r2SCAN and r2SCAN+rVV10 predicts that Ag2CdSnSe2S2 [C2] has an ω_LO,max of 349 cm⁻¹.
r2SCAN predicts that Ni9PtGe2 [P4/mmm] has a magnetic moment per atom of 0.3 Bohr magnetons per atom.
r2SCAN with HSE06 band edges gives substitutional Mg on the Y site (Mg_Y) in BaY4Si5O17 [P21/m] (4f position, fractional coordinates 0.35, 0.66, 0.02) a zero-phonon transition energy for electron capture by the q = 0 defect of 5.34 eV, a relaxation energy for electron capture in charge state 0 of 1.27 eV, a mean phonon energy E_ph for capture of an electron by the 0 charge state of 79 meV, a lower bound to the Huang-Rhys S factor for electron capture at a centre in charge state 0 of 16.0, a classical barrier for nonradiative electron capture in the 0 charge state of 3.28 eV and a peak emission energy E_em for electron capture at charge 0 (if radiative) of 4.07 eV.
r2SCAN+rVV10 gives C12H8Br2N2O2 [P21/c] a hole effective mass along the b axis of 2.0 m0.